Within DFT-LDA, W₂VCN₂ (C2, No. 5) is found to have a density of electronic states g(E) within roughly 0.2 eV on either side of the Fermi level of 0.350 states/eV per atom.